Simulation summary

1. Ba2 Bi1 Nb1 O6 [P4/mmm, tetragonal]: PW91 volume of the conventional unit cell 164.1 Å³, number of atoms in the cell 10, volume per atom 16.41 Å³
2. Ge1 In1 Zn1 [F-43m, cubic]: PBE volume of the conventional unit cell (12 atoms) 281.3 Å³, volume per atom 23.44 Å³
3. ε-FeSi [P213, cubic]: PBEsol volume of the conventional unit cell (Z = 4) 86.51 Å³
4. ZrTi3Se8 [R-3m]: rVV10 volume of the conventional unit cell (hexagonal axes) 867.6 Å³, number of formula units Z 3
5. C4 V3 Zr1 [Pmm2, orthorhombic]: PET-OMat-S (machine-learned potential) (remark: doubtful: it relaxed to a cell whose proportions differ from the given one's by over 8%) volume of the conventional unit cell (Z = 1) 99.61 Å³
6. Nb1 O4 Sc1 [C2/m, monoclinic]: r2SCAN volume of the conventional unit cell 328.9 Å³, number of formula units Z 4, volume per atom 13.70 Å³
7. Ba1 O5 Sr4 [C2/m, monoclinic]: HSE06 volume of the conventional unit cell 358.4 Å³, number of formula units Z 2
8. Zr2SnC MAX phase: RPBE volume of the conventional unit cell (8 atoms) 148.0 Å³